Hf3CdC2 (space group P6_3/mmc) by r2SCAN, harmonic, at constant volume -> constant-volume heat capacity at 298 K (r2SCAN, harmonic approximation) 123.0 J/(mol K)
K4ZnSeS2 (space group P-1) by r2SCAN, quasi-harmonic to first order, at constant pressure, with the electrons' part, if any -> heat capacity at constant pressure at 300 K (r2SCAN) 196.8 J/(mol K)
Au2ZnIn (space group P4mm) by r2SCAN -> formation energy relative to the convex hull 74 meV per atom, E_coh per atom 2.86 eV/atom, electronic DOS g(EF) 0.24 per eV per atom, Sommerfeld parameter γ from the bare DOS at EF 2.24 mJ/(mol K²), density 12.91 g/cm³, SOC-corrected formation energy -0.186 eV/atom
LiCaAlF6 (space group P-31c) by r2SCAN -> vibrational entropy S_vib at T = 50 K 9.0 J/(mol K), vibrational entropy S_vib at T = 100 K 39.6 J/(mol K), vibrational entropy S_vib at T = 200 K 114.3 J/(mol K), vibrational entropy S_vib at T = 298 K 179.1 J/(mol K), vibrational entropy S_vib at T = 600 K 316.8 J/(mol K), vibrational entropy S_vib at T = 1000 K 427.5 J/(mol K)